At the r2SCAN+SOC level, ordered CaMgSn0.75Ge0.25 (I4mm, tetragonal) shows a volume of the unit cell (24 atoms) of 636.5 Å³. According to RPBE, Rb4Ge(P2S6)2 (C2/c, monoclinic) has a volume of the unit cell of 2969 Å³, a number of formula units Z of 4 and a volume per atom of 35.35 Å³.